Calculated properties

Br7FeZr [Pc, no. 7] / r2SCAN+U+rVV10 / conventional cell volume 625.1 Å³ / number of atoms in the cell 18